First-principles data

Task: estimate the r2SCAN+rVV10 with HSE06 band edges result for 1L-SnS2/1L-MoTe2 (remark: unreliable, as it has next to no gap; this method failed a lab check: barrier for holes).
Answer: barrier height for holes going from the bottom layer to the top layer 2.25 eV

Q: What does r2SCAN meta-GGA give for ordered SrSn0.5Ge0.5 (space group Amm2)?
A: The compression modulus is 39 GPa.

Task: estimate the r2SCAN meta-GGA result for ZrRh2Pt (space group P4/mmm).
Answer: mass per unit volume 13.20 g/cm^3, ΔE vs. competing phases -10 meV/atom, cohesive energy (E_coh) 6.47 eV per atom and electronic DOS g(EF) 0.62 per eV per atom

Task: estimate the r2SCAN meta-GGA result for BaZrGe3O9 (space group P-6c2).
Answer: electron effective mass 0.50 mₑ

Task: estimate the r2SCAN+U result for Ba3TiNb2O9 (space group P-3m1) (remark: without LO-TO splitting).
Answer: highest-frequency Γ mode without LO–TO splitting 636 cm⁻¹

Task: estimate the HSE06 + spin-orbit coupling result for electrons in AlGeSe (space group R-3m).
Answer: thermoelectric power (TEP) at 300 K with doping of 1e+18 per cubic centimetre -552 μV/K, thermoelectric power (TEP) at 300 K with doping of 1e+19 per cubic centimetre -355 μV/K, thermoelectric power (TEP) at 300 K with doping of 1e+20 per cubic centimetre -167 μV/K and thermoelectric power (TEP) at 300 K with doping of 1e+21 per cubic centimetre -45 μV/K

Task: estimate the r2SCAN meta-GGA result for Sn-119 Moessbauer spectrometry of SnSbO4 (space group I41md).
Answer: δIS (Sn, rel. to CaSnO3 or SnO2) 0.38 mm/s, ΔEQ(Sn) 0.50 mm/s, main component Vzz of the EFG tensor at Sn -5.54 ×10²¹ V/m² and ηQ(Sn) 0.77

Task: estimate the r2SCAN meta-GGA result for an isolated Cu solute atom in Mg2HfTi2CN4 (space group R3m).
Answer: solution energy of Cu 3.20 eV, heat of solution of copper at its solubility limit 3.31 eV, Cu impurity relaxation volume Ω_rel 8.5 Å³ and change in heat of solution ΔH_sol on going from the elemental reference to saturation 0.11 eV

Task: estimate the r2SCAN meta-GGA result for HfZrCo2Zn (space group Imm2).
Answer: ΔEf -0.3 eV per atom

Q: What does HSE12 give for TiPtPd2 (space group P4/mmm) (remark: doubtful: the average over energy may be far from the value at the Fermi level itself, and can even change the other way)?
A: The mean density of states in a window of roughly ±0.2 eV centred on EF is 0.130 states/eV per atom.

Task: estimate the r2SCAN+rVV10 shifted to the HSE06 gap result for Na2PbPuSe4 (space group P2/m).
Answer: computed blueshift of the absorption onset from the bandgap 0.14 eV, photon energy hν at the 10 per micron onset of direct absorption 1.73 eV, direct optical absorption coefficient α at λ = 589 nm 8.4 per μm and limiting efficiency of a 0.5-micrometre-thick solar cell based on the direct absorption spectrum 19.0 %

Task: estimate the MS1 result for BaGeF4 (space group P4/mmm).
Answer: cell volume per atom 17 Å³/atom